[r2SCAN+rVV10] Bi1 K1 N2 in No. 227: unit cell volume (32 atoms) = 843.4 Å³, volume per atom = 26.36 Å³
[GGA-PBEsol] GdRhH6 in R-3m: unit cell volume (hexagonal axes) = 192.7 Å³, number of atoms in the cell = 24, volume per atom = 8.029 Å³
[SevenNet-l3i5 (machine-learned potential)] CuAu-ordered InGaSb2: unit cell volume = 132.4 Å³, number of formula units Z = 1, volume per atom = 33.10 Å³
[r²SCAN] F1 I1 Sr1 in No. 129: conventional cell volume = 165.8 Å³, number of atoms in the cell = 6
[PET-OMat-S (machine-learned potential)] B1 Ga3 N8 Sb4 in No. 156: volume of the conventional unit cell (Z = 1) = 250.8 Å³
[r2SCAN+rVV10] CaNbP in P4/nmm: conventional cell volume (6 atoms) = 119.6 Å³
[PET-OMat-S (machine-learned potential)] WC-type tantalum monocarbide: volume of the conventional unit cell (Z = 1) = 23.23 Å³
[r²SCAN] Hg8 S1 Se1 Te6 in No. 25: unit cell volume (16 atoms) = 536.5 Å³, volume per atom = 33.53 Å³
[r²SCAN] Ga2 O14 P4 Sr1 in No. 2: unit cell volume = 248.0 Å³, number of atoms in the cell = 21
[rev-vdW-DF2] Mo1 Se4 Ta1 in No. 187: cell volume (Z = 1) = 127.8 Å³
[r2SCAN+rVV10] Ba1 Pd1 Ra1 in No. 198: conventional cell volume = 502.8 Å³, number of formula units Z = 4
[MACE-MPA-0 (machine-learned potential)] Ag1 Ni1 Y1 in No. 74: cell volume = 222.6 Å³, number of atoms in the cell = 12
[GGA-PBEsol] BaMgO2 in Pnma: unit-cell volume = 247.2 Å³, number of atoms in the cell = 16
[SevenNet-0 (machine-learned potential)] Ca1 Gd2 In1 S1 in No. 123 (remark: not the ground state): volume of the conventional unit cell = 147.6 Å³, number of atoms in the cell = 5
[r2SCAN+rVV10] O5 Sr2 W1 in No. 62: unit cell volume (Z = 4) = 431.4 Å³
[r²SCAN] AlB2-type vanadium diboride: unit cell volume = 23.32 Å³, number of formula units Z = 1, volume per atom = 7.772 Å³
[r2SCAN50] Rb2NiO2 in I4/mmm: unit cell volume (Z = 2) = 222.8 Å³, volume per atom = 22.28 Å³
[GGA-PBEsol] Mo7 W1 in No. 10: volume of the unit cell = 123.3 Å³, number of atoms in the cell = 8
[AM05] B1 Be1 Ga1 in No. 216: cell volume (Z = 4) = 121.9 Å³, volume per atom = 10.16 Å³
[SevenNet-l3i5 (machine-learned potential)] Ba1 S4 Ti1 in No. 15: conventional cell volume (Z = 4) = 683.2 Å³
[PET-MAD-S 1.6 (machine-learned potential)] Li2InPb in Fm-3m: unit-cell volume (16 atoms) = 332.6 Å³
[HSEsol] Al1 B3 Ga1 N5 in No. 160: unit-cell volume (hexagonal axes, 30 atoms) = 230.3 Å³
[MACE-MPA-0 (machine-learned potential)] Ge2 Nb1 Zr1 in No. 71: unit-cell volume = 143.7 Å³, number of atoms in the cell = 8
[r²SCAN] Pd3 Sn4 in No. 12: volume of the unit cell = 288.3 Å³, number of formula units Z = 2
[r²SCAN] In9B in P21/m: volume of the conventional unit cell = 1968 Å³, number of atoms in the cell = 80
[LDA] Ga2 Y1 in No. 191: volume of the conventional unit cell = 58.61 Å³, number of formula units Z = 1
[HSE06] In2GaBSb2P2 in Pmm2: volume of the unit cell = 194.1 Å³, number of formula units Z = 1
[r²SCAN] Ca1 Ga1 Nb1 O6 Sr1 in No. 82: unit cell volume = 239.0 Å³, number of atoms in the cell = 20
[r²SCAN] Au9 Cu1 Mg2 in No. 123: unit cell volume = 202.7 Å³, number of formula units Z = 1
[r²SCAN] Co8 Rh15 S32 V1 in No. 166: cell volume (hexagonal axes, 168 atoms) = 2848 Å³
[r²SCAN] Al2O3 in C2/c: cell volume V = 1482 Å³, number of formula units Z = 32, volume per atom = 9.260 Å³
[r2SCAN+rVV10] Li2 Sb1 in No. 63: unit cell volume (Z = 8) = 472.1 Å³